Computed values

According to DFT-r2SCAN, PtCo2Pd [P4mm] (remark: doubtful: it relaxed to a cell whose proportions differ from the given one's by over 8%) has a DOS near E$_{F}$ (about ±0.2 eV) of 0.792 states/eV per atom, an average electron speed at the Fermi level of 3.894 10⁵ m/s, a spin polarization around the Fermi energy of -63.53 %, a modulus of rigidity (Hill average) of 82.03 GPa, a Hill-averaged Young's modulus of 217.6 GPa and a C$_{11}$ of 325.7 GPa.
At the DFT-PBEsol level, Ru3Ge [P63/mmc] shows a DOS near E$_{F}$ (about ±0.2 eV) of 1.483 states/eV per atom, a modulus of rigidity (Hill average) of 22.53 GPa, a Hill-averaged Young's modulus of 65.82 GPa, a C$_{11}$ of 315.1 GPa, a C$_{12}$ of 291.8 GPa and a C$_{13}$ of 210.7 GPa.
At the DFT-r2SCAN level, the (001) orthorhombic Ba$_{2}$LaO$_{3}$ surface [Immm, no. 71] (11.5 Å slab) shows a DOS near E$_{F}$ (about ±0.2 eV) of 0.337 states/eV per atom.
At the HSE12s level, CuAuSn [I4/mmm] (+3% biaxial strain in the (001) plane) shows a DOS near E$_{F}$ (about ±0.2 eV) of 0.273 states/eV per atom and a ⟨σ$_{∥}$⟩ (tension positive) of 3.298 GPa.
At the r2SCAN+SOC level, MgScV2N [P4/mmm] shows a DOS near E$_{F}$ (about ±0.2 eV) of 0.781 states/eV per atom.
At the BEEF-vdW level, cubic TiNiIrAl [F$\bar{4}$3m, no. 216] (pressurized to 8 GPa) shows a DOS near E$_{F}$ (about ±0.2 eV) of 0.734 states/eV per atom and an average electron speed at the Fermi level of 3.337 10⁵ m/s.
According to DFT-PBEsol, HgInAs [C2/m] (+2.4% uniaxial strain along [001]) has a DOS near E$_{F}$ (about ±0.2 eV) of 0.341 states/eV per atom and a longitudinal stress in uniaxial tension (+) or compression (−) of 1.161 GPa.
At the HISS level, alpha-yttrium dicarbide (strained +3.6% in shear between [100] and [001]) shows a DOS near E$_{F}$ (about ±0.2 eV) of 0.211 states/eV per atom, an average electron speed at the Fermi level of 10.82 10⁵ m/s, a ΔE vs. the undeformed cell of 1.269 meV per atom and a shear stress τ of 0.825 GPa.
At the DFT (LDA) level, monoclinic HfMnAu$_{4}$ [C2/m, no. 12] shows a DOS near E$_{F}$ (about ±0.2 eV) of 0.407 states/eV per atom, a spin polarization around the Fermi energy of 26.26 % and a maximum site-projected spin moment of 3.842 μ_B.
According to r2SCAN+D3(BJ), the (110) tetragonal Ag$_{4}$SnSb surface [P4/mmm, no. 123] (10.5 Å slab) has a DOS near E$_{F}$ (about ±0.2 eV) of 0.279 states/eV per atom.
According to DFT-r2SCAN, monoclinic HfW$_{2}$MoSi$_{4}$ [Pm, no. 6] has a DOS near E$_{F}$ (about ±0.2 eV) of 0.413 states/eV per atom.
At the WC level, rhombohedral Rh (metallic rhodium) [R$\bar{3}$m, no. 166] (pressurized to 4.5 GPa) shows a DOS near E$_{F}$ (about ±0.2 eV) of 1.506 states/eV per atom and an average electron speed at the Fermi level of 4.057 10⁵ m/s.
According to r2SCAN+rVV10, rhombohedral CaNi$_{2}$Cd [R$\bar{3}$m, no. 166] has a DOS near E$_{F}$ (about ±0.2 eV) of 0.510 states/eV per atom and an average electron speed at the Fermi level of 5.199 10⁵ m/s.
At the DFT-PBEsol level, SnWO5 [Amm2] (on the lattice of IrWO5) shows a DOS near E$_{F}$ (about ±0.2 eV) of 0.107 states/eV per atom.
At the DFT-HSE06 level, NaBe4Bi3 [R-3m] shows a DOS near E$_{F}$ (about ±0.2 eV) of 0.080 states/eV per atom.
According to DFT-PBEsol, tetragonal SrCu$_{4}$Ge$_{3}$ [P4/mmm, no. 123] has a DOS near E$_{F}$ (about ±0.2 eV) of 0.400 states/eV per atom.
At the DFT-r2SCAN level, rhombohedral La$_{4}$Cd$_{3}$Ga [R$\bar{3}$m, no. 166] (fixed La$_{4}$Zn$_{3}$Ga cell) shows a DOS near E$_{F}$ (about ±0.2 eV) of 1.125 states/eV per atom.
At the rev-vdW-DF2 level, cubic Ni$_{6}$Zn$_{2}$N [Fm$\bar{3}$m, no. 225] shows a DOS near E$_{F}$ (about ±0.2 eV) of 0.672 states/eV per atom.
At the DFT-HSE06 level, tetragonal RhB (rhodium monoboride) [I4$_{1}$md, no. 109] shows a DOS near E$_{F}$ (about ±0.2 eV) of 0.202 states/eV per atom and an average electron speed at the Fermi level of 4.651 10⁵ m/s.
At the DFT-PBEsol level, orthorhombic ordered HfNiSi$_{0.5}$Ge$_{1.5}$ [Amm2, no. 38] shows a DOS near E$_{F}$ (about ±0.2 eV) of 0.313 states/eV per atom.
According to DFT-HSE06, orthorhombic RhPtZnCd [Pmmm, no. 47] (fixed RhPtZnIn cell) has a DOS near E$_{F}$ (about ±0.2 eV) of 0.330 states/eV per atom.
According to AM05, cubic La$_{2}$CuGe [Fm$\bar{3}$m, no. 225] has a DOS near E$_{F}$ (about ±0.2 eV) of 0.834 states/eV per atom and an average electron speed at the Fermi level of 2.963 10⁵ m/s.
According to DFT-PBEsol, tetragonal MgTiN$_{2}$ [I4$_{1}$/amd, no. 141] (fixed MgTaN$_{2}$ cell) has a DOS near E$_{F}$ (about ±0.2 eV) of 0.025 states/eV per atom.
At the rVV10 level, rhombohedral GeSc$_{2}$Te$_{4}$ [R3m, no. 160] shows a DOS near E$_{F}$ (about ±0.2 eV) of 0.219 states/eV per atom.
At the DFT-PBEsol level, orthorhombic TiWPt$_{2}$Al$_{4}$ [Pmm2, no. 25] ((001) plane strained biaxially by -3%) shows a DOS near E$_{F}$ (about ±0.2 eV) of 0.522 states/eV per atom, a ΔE vs. the undeformed cell of 26.91 meV per atom and a ⟨σ$_{∥}$⟩ (tension positive) of -10.03 GPa.
At the DFT-r2SCAN level, orthorhombic Zr$_{2}$FeRh [Cmmm, no. 65] shows a DOS near E$_{F}$ (about ±0.2 eV) of 0.597 states/eV per atom, a spin polarization around the Fermi energy of 25.76 % and a maximum site-projected spin moment of 1.810 μ_B.
According to DFT-HSE06, tetragonal LuHfZr$_{2}$N [P4/mmm, no. 123] has a DOS near E$_{F}$ (about ±0.2 eV) of 0.726 states/eV per atom.
According to DFT-PBEsol, tetragonal Ca$_{2}$CuAuN [P4/mmm, no. 123] has a DOS near E$_{F}$ (about ±0.2 eV) of 0.432 states/eV per atom, a modulus of rigidity (Hill average) of 41.30 GPa, a Hill-averaged Young's modulus of 105.5 GPa, a C$_{11}$ of 137.6 GPa, a C$_{12}$ of 28.37 GPa and a C$_{13}$ of 48.57 GPa.
At the DFT-r2SCAN level, the (110) cubic RuRhAl$_{2}$ surface [Fm$\bar{3}$m, no. 225] (4.2 Å slab) (remark: doubtful) shows a DOS near E$_{F}$ (about ±0.2 eV) of 0.858 states/eV per atom.
According to AM05, orthorhombic Hf$_{2}$ZrMoN$_{2}$ [Amm2, no. 38] has a DOS near E$_{F}$ (about ±0.2 eV) of 0.494 states/eV per atom.
At the DFT-PBEsol level, orthorhombic VRhCoIr [Pmmm, no. 47] shows a DOS near E$_{F}$ (about ±0.2 eV) of 0.620 states/eV per atom and an average electron speed at the Fermi level of 4.137 10⁵ m/s.
At the DFT-PBEsol level, the (010) orthorhombic InPd$_{4}$Sb$_{3}$ surface [Imm2, no. 44] (16.8 Å slab) shows a DOS near E$_{F}$ (about ±0.2 eV) of 0.561 states/eV per atom.